DFT results

At the HSE06 level, Sc4As3Se in Cmmm (remark: without LO-TO splitting) shows a maximum zone-center phonon frequency (no LO-TO splitting) of 280 cm-1.

At the r2SCAN+U level, Ca2MnGeO6 in P2_1/c, #14 shows a T_C of 21 K, a mean-field critical temperature of 27 K, an asymptotic Curie temperature of 27 K, a magnon bandwidth of 6.3 meV, a spin-wave stiffness constant D of 21 meV Å² and an exchange stiffness constant A_ex of 0.25 pJ/m.

At the r2SCAN level, ScNiRu2B in P4/mmm shows a magnetic moment per atom of 0.05 μ_B/atom.

According to r2SCAN and r2SCAN+rVV10, Ag2S3 in Fdd2, #43 (remark: signs depend on the cell's orientation) has a r13 Pockels coefficient of 1.79 pm/V, a r51 Pockels coefficient of -1.75 pm/V, a r33 Pockels coefficient of 1.54 pm/V, a r23 Pockels coefficient of 1.21 pm/V and a r42 Pockels coefficient of 0.71 pm/V.

According to r2SCAN, CaPtZn in Cmcm, #63 has a calcium 3d density of states at the Fermi energy per eV per calcium atom of 0.36, a platinum 5d density of states at the Fermi energy per eV per platinum atom of 0.16 and a zinc 3d density of states at the Fermi energy per eV per zinc atom of 0.011.

At the r2SCAN level, CdAl4P4Se in R3m (at 300 K) shows a κ_ph of 17 W/(m·K), a lattice thermal conductivity κ_l in the absence of isotopic disorder of 17 W/(m·K), a lattice thermal conductivity at a grain size of 100 nm of 10 W/(m·K), a lattice thermal diffusivity α_L of 10 mm²/s, an isochoric heat capacity per unit volume of 1.62 MJ/(m³ K) and a heat-capacity-weighted anharmonic linewidth (% of frequency) of 0.54.

At the PBEsol level, PbSe2 (lead diselenide) in I4/mcm, #140 (+0.75% (001) biaxial strain) shows a V/N of 26.3 A^3/atom.

According to r2SCAN, a-Si0.5Sc0.26Sr0.18Ta0.06O0.91N0.54 (remark: a learned potential made the glass) has a formation energy of -2.486 eV atom⁻¹.

At the r2SCAN level, W63Mo37 metallic glass (remark: a learned potential made the glass) shows a volumetric mass density of 15.381 g/cc, a mean coordination number (MCN) of 12.887, a mean bond length ⟨d⟩ of 2.898 Å and a formation energy of 0.396 eV atom⁻¹.

At the HSE06+SOC level, free holes in K2CdP2O7 in C2/c, #15 shows a Seebeck coefficient at 300 K and a carrier concentration of 1e+18 cm⁻³ of 619 uV/K, a Seebeck coefficient at 300 K and a carrier concentration of 1e+19 cm⁻³ of 422 uV/K, a Seebeck coefficient at 300 K and a carrier concentration of 1e+20 cm⁻³ of 234 uV/K and a Seebeck coefficient at 300 K and a carrier concentration of 1e+21 cm⁻³ of 103 uV/K.

At the r2SCAN level, Mg2Pt3Al9 in Cmcm, #63 shows a Fermi-level density of states of 0.17 per eV per atom.

At the rVV10 level, VPtGe in P2_1/m, #11 (remark: doubtful: it includes the strain energy of another functional's geometry) shows a formation energy per atom of -0.29 eV atom⁻¹.